YAgS2 (P212121) | r2SCAN | unit cell volume (Z = 4) 355.4 Å³
Mg2CdZnO4 (Amm2) | r2SCAN | unit cell volume 205.9 Å³ | number of formula units Z 2
gallium monotelluride (R3m) | PET-MAD-S 1.6+D3(BJ) (machine-learned potential) | unit cell volume (hexagonal axes, 12 atoms) 363.0 Å³
TiSn2S3Se3 (P3m1) | PBE+D3(BJ) | unit cell volume 203.7 Å³ | number of atoms in the cell 9 | volume per atom 22.63 Å³
Si2CO2 (P21) | r²SCAN+rVV10 | unit cell volume (10 atoms) 123.0 Å³ | volume per atom 12.30 Å³
ordered In0.6Al0.4As0.4Sb0.6 (Imm2) | PBEsol | unit cell volume (20 atoms) 594.2 Å³
Pb3ZrTi2Se9 (P-3m1) | PBE | unit cell volume 413.8 Å³ | number of formula units Z 1
Ti4InSiC2 (P-6m2) | HSE06 | unit cell volume 109.9 Å³ | number of atoms in the cell 8 | volume per atom 13.74 Å³
Pb3BrI5 (P3m1) | r²SCAN+rVV10 | unit cell volume 371.6 Å³ | number of atoms in the cell 9 | volume per atom 41.29 Å³
GeSi9 (R-3m) | HSE06+D3 | unit cell volume (hexagonal axes, 60 atoms) 1188 Å³
Ag2ZnSnS4 (I-42m) | PBEsol | unit cell volume (Z = 2) 356.0 Å³
Cs2Ag2ThS4 (C2/m) | r2SCAN | unit cell volume 509.9 Å³ | number of formula units Z 2
wurtzite lithium chloride | PBE+D3 | unit cell volume 80.35 Å³ | number of formula units Z 2 | volume per atom 20.09 Å³
In3Al2GaP6 (C2/m) | BLYP | unit cell volume 488.5 Å³ | number of formula units Z 2
magnesium telluride (Fm-3m) | r2SCAN | unit cell volume (8 atoms) 210.6 Å³ | volume per atom 26.32 Å³
NaZnN3Te (Aem2) | r2SCAN | unit cell volume (Z = 4) 383.5 Å³ | volume per atom 15.98 Å³
Sc2In2Al3N7 (R3m) | r2SCAN | unit cell volume (hexagonal axes, Z = 3) 436.8 Å³ | volume per atom 10.40 Å³
Ru3Ge2 (P2/m) | r2SCAN | unit cell volume 274.6 Å³ | number of formula units Z 4
ordered Si0.5Ge0.5S2 (P1) | r2SCAN | unit cell volume 556.5 Å³ | number of atoms in the cell 24
Hf2ZrC3 (I4/mmm) | PBEsol | unit cell volume (12 atoms) 148.7 Å³
La2CdZnP2O2 (P-4m2) | MACE-MPA-0 (machine-learned potential) | unit cell volume 152.0 Å³ | number of formula units Z 1
zinc hexathiohypodiphosphate (C2/m) | optB88-vdW | unit cell volume 405.0 Å³ | number of atoms in the cell 20
LiV2O5 (Pm) | r2SCAN | unit cell volume (16 atoms) 177.1 Å³
YSc2In3N6 (C2/m) | MACE-MPA-0+D3(BJ) (machine-learned potential) | unit cell volume 300.3 Å³ | number of formula units Z 2
Pd5Ni4 (Immm) | SevenNet-0 (machine-learned potential) | unit cell volume (Z = 2) 243.1 Å³
TlSbO3 (P-31c) | r2SCAN | unit cell volume 365.8 Å³ | number of atoms in the cell 20
Ti2NiGa3 (Pmm2) | r2SCAN | unit cell volume 87.54 Å³ | number of atoms in the cell 6
W2O3SBr4 (Cm) | r²SCAN+rVV10 | unit cell volume 498.6 Å³ | number of atoms in the cell 20
Ca4Ni2RhC5 (C2/m) | r2SCAN | unit cell volume (24 atoms) 384.0 Å³ | volume per atom 16.00 Å³
Zr3Ti2NbNi9 (Cm) | MACE-MPA-0 (machine-learned potential) | unit cell volume 425.5 Å³ | number of formula units Z 2
MoCu5 (Cmmm) | EAM (force field) (remark: doubtful: it relaxed to a cell whose proportions differ from the given one's by over 8%) | unit cell volume 160.6 Å³ | number of formula units Z 2
PdPtBi2Sb2 (P21) | r2SCAN | unit cell volume 294.4 Å³ | number of formula units Z 2